DFT results

Calculations on potassium rubidium palladium hydride (KRb₃Pd₂H₄) (Amm2) (uniaxial [010] strain of -0.8%) with r²SCAN (remark: without LO-TO splitting) yield a highest zone-center phonon frequency of 1678 cm⁻¹.
Calculations on the MoSi₂N₄/PbI₂ vdW heterojunction with HSE06 with r2SCAN's spin-orbit shift yield a computed lower sheet's gap of 2.54 eV and a computed upper sheet's gap of 2.40 eV.
Calculations on neutral Au_Ag (next to 7 Ag, 2 Au and 2 Sn) in Au-Ag-Sn compound Au₃Ag₇Sn (P3m1) (33 atoms/cell) with HSE yield a density of states within about 0.4 eV of the Fermi level of 0.241 states/eV per atom.
With r²SCAN, we obtain for the La-Pd-Zn compound La₂Pd₃Zn₂ (C2/m) a plasma frequency of 3.35 eV, a rms Fermi velocity of 3.85 ×10⁵ m/s, a resistivity times mean free path of 18.5 ×10⁻¹⁶ Ω m², a lowest plasma frequency of 2.77 eV, a highest plasma frequency of 3.77 eV and a resistivity times mean free path along best axis of 15.4 ×10⁻¹⁶ Ω m².
Calculations on barium gold zinc germanide (BaAuZn₂Ge) (I4mm) with PBEsol + spin-orbit coupling yield a resistivity at 300 K of 21.0 μΩ cm.
With r2SCAN+rVV10, we obtain for barium indium iodide (BaIn₄I₆) (Cm) a field gradient Vzz (Ba) of -1.42 ×10²¹ V/m², a field gradient's asymmetry (Ba) of 0.76, a quadrupole coupling size (Ba) of 8.12 MHz and a highest NQR line (Ba) of 4.43 MHz.
With r²SCAN, we obtain for the Ca-Ac-Zn compound CaAcZn₂ (Fm3̄m) a net magnetic moment of 0.00 μB per atom.
Calculations on N_O in BaGe₂O₅ (Cmce) (8f position, fractional coordinates 0, 0.17, 0.4, synthesis conditions most favouring the defect) with r2SCAN with HSE06 band edges yield a formation energy with Fermi level at valence band top (charge 0) of 3.01 eV and a formation energy with Fermi level at valence band top (charge -1) of 4.75 eV.
Calculations on strontium manganese germanide (SrMn₂Ge) (Pmmn) with r²SCAN yield a density of 4.76 g/cm³, an energy above competing phases of 340 meV/atom, a cohesive energy of 3.12 eV/atom and a states at Fermi level of 0.70 per eV per atom.
With DFT-LDA, we obtain for Si substituting for Cu in infinite-layer SrCuO2 (P4/mmm) (12.5% Si) a density of states within about 0.4 eV of the Fermi level of 0.271 states/eV per atom.
With r2SCAN+U+rVV10, we obtain for niobium vanadium chloride (NbVCl₆) (P3̄1m) a field gradient Vzz (Nb) of -16.8 ×10²¹ V/m², a field gradient's asymmetry (Nb) of 0.00, a quadrupole coupling size (Nb) of 130 MHz, a highest NQR line (Nb) of 21.7 MHz, a field gradient Vzz (V) of -0.25 ×10²¹ V/m² and a field gradient's asymmetry (V) of 0.00.
Calculations on La2TaO4Cl3 (Pmmn) with r²SCAN yield a distance to the next valence band of 0.00 eV.